* monoclinic ZnMnF5 (C2/c): r2SCAN+U (remark: has imaginary modes) minimum phonon frequency (negative if imaginary) -17 cm⁻¹, ω_max 709 cm⁻¹, highest Γ-point LO phonon wavenumber 709 cm⁻¹
* hexagonal Mg4PoSe3 (P-6m2): G₀W₀@r2SCAN (with r2SCAN's spin-orbit coupling added) theoretical minimum direct band gap (G0W0+SOC) 0.80 eV, theoretical offset of the smallest direct gap above the band gap in G0W0 with SOC 0.00 eV
* cubanite (CuFe2S3), at 300 K: r²SCAN upper cut-off frequency enclosing 50% of the integrated spectral thermal conductivity κ(ω) 39 cm⁻¹, upper cut-off frequency enclosing 90% of the integrated spectral thermal conductivity κ(ω) 76 cm⁻¹
* Rb3ScPa2Te6 (C2/m): r2SCAN+rVV10 net magnetization 0.00 Bohr magnetons per atom
* Ti5Co4Rh (P4/mmm): r²SCAN bulk modulus B 169 GPa
* SrTaF7 (P21/m): r²SCAN largest ωLO among the polar modes 664 cm⁻¹
* full-Heusler TaFe2Al (Fm-3m), at 4 GPa: r²SCAN lowest zone-centre optic mode frequency (negative when imaginary) 229.6 cm⁻¹, mean phonon thermal conductivity κph at a temperature of 300 K 38.00 W m-1 K-1, average κL at 300 K (isotopically pure) 38.54 W m-1 K-1
* SrCd2Sb2 (P-3m1), electrons: HSE06 + spin-orbit coupling Seebeck coefficient S at T = 300 K and doping concentration 1e+18 cm⁻³ -363 uV/K, Seebeck coefficient S at T = 300 K and doping concentration 1e+19 cm⁻³ -179 uV/K, Seebeck coefficient S at T = 300 K and doping concentration 1e+20 cm⁻³ -40 uV/K
* orthorhombic NaNp2F9 (Pnma): r2SCAN+U convex hull distance ΔE_hull 0.0 meV atom⁻¹, mass per unit volume 6.66 g/cc
* NiSc7I12 (R-3): r2SCAN+rVV10 convex hull distance ΔE_hull 0.0 meV atom⁻¹, cohesive energy per atom 3.86 eV per atom, mass per unit volume 4.92 g/cc, formation energy with SOC -1.254 eV per atom
* monoclinic CaVMoO6 (Cc): r2SCAN+U net magnetization 0.11 Bohr magnetons per atom
* orthorhombic Sr2InGeTe5 (Cmc21): r2SCAN+rVV10 Vzz(In) 6.61 ×10²¹ V/m², EFG asymmetry parameter η at the In site 0.33, In quadrupolar coupling magnitude 123 MHz, highest In NQR frequency 20.4 MHz, Vzz(Ge) -6.29 ×10²¹ V/m², EFG asymmetry parameter η at the Ge site 0.09